crystal, space group, functional, bulk modulus [GPa]
Y2MgCu, P4/mmm, r2SCAN, 53
Sc4IrZnGa2, R-3m, r2SCAN, 101
La4Au3Ge, Pmm2, r2SCAN, 67
CaPdPtGa2, I-4m2, PET-OMat-S (machine-learned potential), 81